Simulation summary

Calculations on hexagonal MgTiAu2Si2 (P-6m2) with MACE-MPA-0 (machine-learned potential) yield a G_Hill of 41.78 GPa, a VRH Young's modulus of 110.0 GPa, an elastic stiffness c11 of 179.6 GPa, an elastic stiffness c12 of 89.18 GPa, an elastic stiffness c13 of 74.27 GPa and an elastic stiffness c33 of 106.3 GPa.

With PET-OMat-S (machine-learned potential), we obtain for tetragonal CrCoCuIn (P4/nmm) (periodic 1/1 multilayer) a G_Hill of 42.12 GPa, a VRH Young's modulus of 111.9 GPa, a polycrystalline Poisson's ratio ν (Hill average) of 0.328, a longitudinal sound speed in the polycrystalline material of 4.389 km s⁻¹, a transverse wave speed cT in a polycrystalline solid of 2.220 km s⁻¹ and a Debye temperature derived from elastic moduli of 307.0 K.